- Rh2PrB2C (I4/mmm): r²SCAN mean Bader charge (Pr) 1.78 e, mean Bader charge (Rh) -0.46 e, mean Bader charge (B) 0.75 e, mean Bader charge (C) -2.34 e
- RhLa3O6 (R-3): r²SCAN mean Bader charge (La) 2.10 e, mean Bader charge (Rh) 1.27 e, mean Bader charge (O) -1.26 e
- yttrium metaphosphate (Cc): r²SCAN mean Bader charge (Y) 2.41 e, mean Bader charge (P) 3.90 e, mean Bader charge (O) -1.57 e
- La2Ni2Pd5In (P4/mbm): r²SCAN mean Bader charge (La) 1.47 e, mean Bader charge (Ni) -0.19 e, mean Bader charge (Pd) -0.59 e, mean Bader charge (In) 0.38 e
- V2CrZn (P4/mmm): r²SCAN mean Bader charge (V) 0.59 e, mean Bader charge (Cr) -0.43 e, mean Bader charge (Zn) -0.76 e
- Ga2MnTi6 (P-62m): r²SCAN mean Bader charge (Ti) 0.94 e, mean Bader charge (Mn) -2.23 e, mean Bader charge (Ga) -1.69 e
- NiAu2ScO6 (C2/c): r²SCAN+U mean Bader charge (Ni) 1.38 e, mean Bader charge (Au) 1.26 e, mean Bader charge (Sc) 2.13 e, mean Bader charge (O) -1.00 e
- Sc3IrC4 (C2/m): r²SCAN mean Bader charge (Sc) 1.69 e, mean Bader charge (Ir) -0.32 e, mean Bader charge (C) -1.19 e
- C9H10AgClN6O4 (P-1): r²SCAN+rVV10 mean Bader charge (Ag) 0.65 e, mean Bader charge (C) 0.65 e, mean Bader charge (O) -1.06 e, mean Bader charge (N) -1.15 e, mean Bader charge (H) 0.14 e, mean Bader charge (Cl) 3.30 e
- NbSbO4 (P-1): r²SCAN mean Bader charge (Nb) 2.84 e, mean Bader charge (Sb) 2.03 e, mean Bader charge (O) -1.22 e
- Bi2Mg2Ba (Fddd): r²SCAN+rVV10 mean Bader charge (Ba) 1.35 e, mean Bader charge (Mg) 1.50 e, mean Bader charge (Bi) -2.18 e
- KCu4Cl7 (Pmn21): r²SCAN+U+rVV10 mean Bader charge (K) 0.90 e, mean Bader charge (Cu) 0.81 e, mean Bader charge (Cl) -0.59 e
- VRu2Ge (P4/mmm): r²SCAN mean Bader charge (Ru) -0.71 e, mean Bader charge (V) 1.18 e, mean Bader charge (Ge) 0.24 e
- MnCa3P3 (Imm2): r²SCAN mean Bader charge (Ca) 1.43 e, mean Bader charge (Mn) 0.74 e, mean Bader charge (P) -1.68 e
- Ga2Zn4Ag3 (P3m1): r²SCAN mean Bader charge (Ag) -0.18 e, mean Bader charge (Zn) 0.12 e, mean Bader charge (Ga) 0.03 e
- h-ZrRuP (P-62m): r²SCAN mean Bader charge (Zr) 1.66 e, mean Bader charge (Ru) -0.49 e, mean Bader charge (P) -1.17 e